Computed values

* tetragonal EuGe4In2Ir4 (I-42m, no. 121): DFT-r2SCAN (remark: without LO-TO splitting) highest zone-center phonon 301 cm⁻¹